According to r²SCAN, NbV₂Co₉ [P4/mmm, no. 123] has an interband ε2 (3 eV) of 30 and an interband ε2 (5 eV) of 6.7.

According to r²SCAN, Ti₂MoGe₂ [P4/mbm, no. 127] has an interband ε2 (0.5 eV) of 74, an interband ε2 (0.75 eV) of 44, an interband ε2 (1 eV) of 44, an interband ε2 (1.25 eV) of 31, an interband ε2 (1.5 eV) of 23 and an interband ε2 (2 eV) of 19.

At the r²SCAN level, LaPtAl₄Ge₂ [R-3m, no. 166] shows an interband ε2 (0.5 eV) of 20, an interband ε2 (0.75 eV) of 21, an interband ε2 (1 eV) of 17, an interband ε2 (1.25 eV) of 15, an interband ε2 (1.5 eV) of 14 and an interband ε2 (2 eV) of 24.

According to r²SCAN, Zr₄CuSnC₂ [P-6m2, no. 187] has an interband ε2 (3 eV) of 15 and an interband ε2 (5 eV) of 9.4.